r²SCAN shifted to the HSE06 gap run on TlHP2O6 [P-1] finished: index of refraction at 4° to the a-axis for a wavelength of 589 nm = 1.65, principal index of refraction at λ = 589 nm with vibration direction 31° from c = 1.65, refractive index at 589 nm in a direction 41° from the b axis = 1.72
r²SCAN+U shifted to the HSE06 gap run on Ca2CrO4 [C2] finished: refractive index n along [010] at λ = 589 nm = 2.26, principal index of refraction at λ = 589 nm with vibration direction 34° from c = 2.38, index of refraction at 34° to the a-axis for a wavelength of 589 nm = 2.49
r²SCAN+U shifted to the HSE06 gap run on MgMnO2 [P21/m] finished: index of refraction at 44° to the a-axis for a wavelength of 589 nm = 1.91, refractive index n along [010] at λ = 589 nm = 1.93, principal index of refraction at λ = 589 nm with vibration direction 24° from c = 1.94
r²SCAN shifted to the HSE06 gap run on YSrLiS3 [C2/m] finished: nc(589 nm) = 2.30, refractive index at 589 nm normal to the bc plane = 2.35, refractive index n along [010] at λ = 589 nm = 2.36
r²SCAN+rVV10 shifted to the HSE06 gap run on BaSrSeS [R3m] finished: index of refraction at 589 nm for light polarized perpendicular to the c-axis = 2.24, nc(589 nm) = 2.25
r²SCAN+U shifted to the HSE06 gap run on NiCr2GeO6 [R3] finished: index of refraction at 589 nm for light polarized perpendicular to the c-axis = 2.16, nc(589 nm) = 2.18
r²SCAN+U shifted to the HSE06 gap run on MoPaCr2O8 [C2] finished: principal index of refraction at λ = 589 nm with vibration direction 5° from c = 2.64, refractive index n along [010] at λ = 589 nm = 2.64, refractive index at 589 nm nearly normal to the bc plane = 2.78
r²SCAN shifted to the HSE06 gap + SOC run on SbTeBr [P3m1] finished: index of refraction at 589 nm for light polarized perpendicular to the c-axis = 4.52, nc(589 nm) = 3.68
r²SCAN shifted to the HSE06 gap run on Na4P4O8N4H4·2H2O [C2/c] finished: principal index of refraction at λ = 589 nm with vibration direction 27° from c = 1.56, index of refraction at 17° to the a-axis for a wavelength of 589 nm = 1.57, refractive index n along [010] at λ = 589 nm = 1.58
r²SCAN shifted to the HSE06 gap run on Ca2PoF2 [I4/mmm] finished: index of refraction at 589 nm for light polarized perpendicular to the c-axis = 2.66, nc(589 nm) = 2.23
r²SCAN+U shifted to the HSE06 gap run on CoF2 [Pbcn] finished: refractive index na at 589 nm = 1.54, refractive index n along [010] at λ = 589 nm = 1.56, nc(589 nm) = 1.57; vs experimental value: CoF2 (P42/mnm): refractive index = 1.52 (at 589 nm, in the basal plane), refractive index = 1.547 (at 589 nm, along c)
r²SCAN+U shifted to the HSE06 gap run on CrYTeO6 [P-31c] finished: index of refraction at 589 nm for light polarized perpendicular to the c-axis = 2.00, nc(589 nm) = 1.90